Simulation summary

## MnSc2TiO6 (P21/c)
r2SCAN+U results
elastic constant (C46): 10.4 GPa

## Ba4Zr3O10 (I4/mmm, No. 139)
HSE06 results
calculated band gap: 4.69 eV

## CuTiSe2 (R3m, No. 160), treated as non-magnetic
r2SCAN results
density: 5.86 g/cm³
cohesive energy: 4.28 eV/atom
states at Fermi level: 0.636 per eV per atom

## Ag2InGaF6 (C2/m)
LDA results
volume: 12.9 Å³/atom

## Tl2AgCuCl6 (I4/mmm)
r2SCAN+U+rVV10 results
field gradient Vzz (Tl): 0.89 ×10²¹ V/m²
field gradient's asymmetry (Tl): 0.38
field gradient Vzz (Ag): 2.06 ×10²¹ V/m²
field gradient's asymmetry (Ag): 0.11
field gradient Vzz (Cu): -7.85 ×10²¹ V/m²
field gradient's asymmetry (Cu): 0.16

## Au2SbP2 (C2/m, No. 12)
r2SCAN results
absorption of a small sphere in water (400 to 700 nm): 12 μm²/μm³
absorption of a small sphere in water (700 to 1350 nm): 3.0 μm²/μm³

## Ti5Si (P-62m, No. 189)
r2SCAN results
reflectance (450 nm): 57 %
reflectance (550 nm): 58 %
reflectance (633 nm): 57 %
reflectance (650 nm): 58 %

## beta-AgVO3 (Cm, No. 8), vanadium interstitial, in equilibrium with the host's decomposition products
r2SCAN with HSE06 band edges results
formation energy with Fermi level at valence band top (charge -1): 7.84 eV

## RbNbO(P2O7) (P21/c, No. 14)
r2SCAN results
electrons per atom (filled shells, O 2p): 5.0
band centre from the valence band top (filled shells, O 2p): -2.48 eV

## AgNb3O8 (Ibam, No. 72), C atom occupying an O lattice site (CO), Wyckoff 8j, x = 0.01, y = 0.17, z = 0
r2SCAN with HSE06 band edges results
remark: further charges may be stable
emission width at 300 K (hole capture at charge -2): 0.45 eV

## ZrV2Se4 (Cm, No. 8)
r2SCAN results
formation energy: -1.28 eV/atom

## EuTl2 (P63/mmc)
r2SCAN results
states at the Fermi level: 0.20 per eV per atom

## Fe3Rh4Zn (R-3m), (10-11) surface, ending in half a plane of Zn over Rh
r2SCAN results
tensile surface stress averaged over directions: 2.4 N/m

## ZnO(000-1)–FeSn interface
r2SCAN with HSE06 band edges results
remark: this method failed its lab check
electron barrier: 0.12 eV
hole barrier: 2.38 eV

## Ge30Sb28S33Te9 glass
r2SCAN with HSE06's shift results
remark: a learned potential made the glass
refractive index at 1550 nm: 4.058

## Y2Mg2In (R-3m, No. 166)
r2SCAN results
interband ε2 (3 eV): 11
interband ε2 (5 eV): 6.0